| crystal | space group | system | lab value | theory | remark | result |
|---|---|---|---|---|---|---|
| monoclinic Ba<sub>3</sub>Sn<sub>2</sub>N<sub>2</sub> | P2<sub>1</sub>/m, No. 11 | - | - | linear response in PBEsol | - | electron-phonon coupling λ 0.38 |
| monoclinic YIn<sub>3</sub>S<sub>6</sub> | P2<sub>1</sub>/m, No. 11 | point defect In<sub>i</sub> | - | DFT-HSE06 | further charges may be stable | transition level above valence band (+1/0) 1.98 eV; transition level below conduction band (+1/0) 0.00 eV |
| Ca2YTaO6 | P21/c | - | - | DFT-r2SCAN | - | volume 13.1 Å³ per atom |
| BeCN2 | Cm | - | - | r²SCAN+rVV10 | - | elastic constant (C44) 204 GPa; elastic constant (C55) 67.4 GPa; elastic constant (C66) 26.2 GPa; elastic constant (C15) -14.0 GPa; elastic constant (C25) -44.8 GPa; elastic constant (C35) -183 GPa |
| tetragonal CoRh<sub>5</sub>Ir<sub>4</sub> | P4/mmm, No. 123 | - | - | DFT-r2SCAN | - | largest spin moment within a sphere 2.19 μB |
| BaCo2V2O8 | I41/acd | - | - | r²SCAN+U | - | rms displacement at 298 K (O, c) 0.090 Å; rms displacement at 298 K (O, perpendicular to c) 0.090 Å |
| monoclinic ZrGeF<sub>6</sub> | P2/c, No. 13 | holes in the valence band | - | HSE06 with spin–orbit coupling | - | Seebeck coefficient at 300 K (doping 1e+18 per cm³) 628 μV/K; Seebeck coefficient at 300 K (doping 1e+19 per cm³) 431 μV/K; Seebeck coefficient at 300 K (doping 1e+20 per cm³) 245 μV/K; Seebeck coefficient at 300 K (doping 1e+21 per cm³) 108 μV/K |
| orthorhombic Hf<sub>2</sub>Ir<sub>5</sub>Sn | Pbam, No. 55 | - | - | DFT-r2SCAN | - | electrons per atom (filled shells, Hf 5d) 3.0; band centre from the Fermi level (filled shells, Hf 5d) -3.71 eV; electrons per atom (filled shells, Ir 5d) 8.0; band centre from the Fermi level (filled shells, Ir 5d) -3.18 eV; electrons per atom (filled shells, Sn 5s) 1.3; band centre from the Fermi level (filled shells, Sn 5s) -9.12 eV |
| monoclinic Mg<sub>2</sub>Rh<sub>4</sub>Ga<sub>3</sub> | C2/m, No. 12 | - | - | DFT-r2SCAN | - | mean Bader basin volume (Mg) 5.2 Å³; mean Bader basin volume (Rh) 20.2 Å³; mean Bader basin volume (Ga) 13.7 Å³ |
| BaMgS2 | Pmmn | (100) surface, 12.5 Å film | - | DFT-r2SCAN | - | surface energy 0.65 J/m² |
| CsRbLi2Cd2Te4 | C222 | - | - | DFT-PBEsol | - | mean electron mass 0.16 electron masses |
| rhombohedral boron subarsenide | R-3m, No. 166 | - | density 3.59 g/cm³ (boron carbide type, rhombohedral, 300 K, pycnometric) | r²SCAN+rVV10 | - | density 3.61 g/cm³; energy above competing phases -178 meV/atom; cohesive energy 6.05 eV/atom |
| orthorhombic strontium tantalum oxynitride | C222<sub>1</sub>, No. 20 | - | - | DFT-r2SCAN | - | mean Bader charge (Sr) 1.60 e; mean Bader charge (Ta) 2.83 e; mean Bader charge (O) -1.38 e; mean Bader charge (N) -1.67 e |
| cubic Cu<sub>6</sub>BeSnS<sub>8</sub> | F-43m, No. 216 | - | - | DFT-r2SCAN | - | nearest neighbours (Be–S) 2.13 Å; nearest neighbours (Cu–S) 2.25 Å; nearest neighbours (Sn–S) 2.40 Å |
| orthorhombic TaNiTe<sub>5</sub> | Cmcm, No. 63 | - | - | r²SCAN+rVV10 | - | permittivity at 633 nm (ε1) 2.0; permittivity at 633 nm (ε2) 15 |
| orthorhombic HgPb<sub>3</sub>S<sub>3</sub>Se | Pmmm, No. 47 | - | - | PET-MAD-S 1.6 (machine-learned potential) | without LO-TO splitting | top optical phonon 210 cm⁻¹ |
| Zr6NiAs2 | P-62m | (0001) surface, ending in Zr3As2 over Zr3Ni | - | DFT-r2SCAN | - | work function 3.42 eV |
| β-gallium oxide | C2/m, No. 12 | Si<sub>Ga</sub>–C<sub>O</sub> pair | - | DFT-r2SCAN | - | transition level above valence band (+1/0) 1.94 eV; transition level above valence band (0/-1) 2.85 eV |
| orthorhombic ScTc | Pmma, No. 51 | - | - | DFT-r2SCAN | - | net moment 0.00 μB per atom |
| trigonal TlNi<sub>2</sub>S<sub>3</sub> | P-3m1, No. 164 | - | - | DFT-r2SCAN | - | field gradient Vzz (Tl) -19.1 ×10²¹ V/m²; field gradient's asymmetry (Tl) 0.00; field gradient Vzz (S) -4.18 ×10²¹ V/m²; field gradient's asymmetry (S) 0.16; quadrupole coupling size (S) 7.02 MHz; highest NQR line (S) 3.52 MHz |
| monoclinic BiMnSe<sub>2</sub>I | C2/m, No. 12 | - | - | r²SCAN+rVV10 | - | bulk over shear modulus 1.70; longitudinal sound speed 3.23 km/s; transverse sound speed 1.86 km/s; mean sound speed 2.06 km/s; Debye temperature 204 K; minimum lattice thermal conductivity 0.43 W/(m K) |
| trigonal KFeInH<sub>6</sub> | P312, No. 149 | - | - | DFT-r2SCAN | - | mean Bader charge (K) 0.83 e; mean Bader charge (Fe) 0.44 e; mean Bader charge (In) 1.19 e; mean Bader charge (H) -0.41 e |
| rhombohedral SrPtBr<sub>6</sub> | R-3m, No. 166 | - | - | r²SCAN+D3(BJ) | - | volume 33.2 Å³ per atom |
| Sr2SnPbSi | Pm | - | - | DFT-PBEsol | - | elastic Debye temperature 180.0 K |
| monoclinic Cu<sub>2</sub>InSeS<sub>2</sub> | Cc, No. 9 | (001) facet, top layer 2 Cu, then In | - | DFT-r2SCAN | - | work function 4.95 eV |
| trigonal Ra<sub>3</sub>CaSn<sub>2</sub>O<sub>6</sub> | P-3m1, No. 164 | - | - | r²SCAN with spin–orbit coupling | - | valence spin splitting 0.00 meV; valence spin splitting coefficient α 0.00 eV Å; conduction spin splitting 0.00 meV; conduction spin splitting coefficient α 0.00 eV Å |
| cubic Sc<sub>4</sub>SiTe<sub>3</sub> | Pm-3m, No. 221 | - | - | r²SCAN+rVV10 | - | energy of formation -1.16 eV per atom |
| orthorhombic La<sub>6</sub>MgZn<sub>2</sub> | Immm, No. 71 | - | - | DFT-r2SCAN | - | resistivity times mean free path along worst axis 29.0 ×10⁻¹⁶ Ω m² |
| tetragonal HfCoGe<sub>2</sub> | P4/nmm, No. 129 | biaxial ε<sub>∥</sub> = +1.5%, (110) plane | - | DFT-r2SCAN | - | volume 16.0 Å³ per atom |
| FeAs | P63/mmc | (10-11) surface | - | DFT-r2SCAN | - | work function 4.84 eV |
| Ba3Mg4Pd4 | Immm | - | - | DFT-r2SCAN | - | unscreened plasma energy of free electrons 3.49 eV; least unscreened plasma energy over polarisations 2.45 eV; lowest plasmon 6.64 eV; plasmonic quality −ε1/ε2 at 633 nm 0.33; sunlight absorbed by an opaque piece 42 %; daylight through a 10 nm film 36 % |
| tetragonal Hf<sub>3</sub>Mn<sub>2</sub>Pd | P4/mmm, No. 123 | biaxial ε<sub>∥</sub> = -2%, (110) plane | - | DFT-PBEsol | - | calculated band gap 0.00 eV |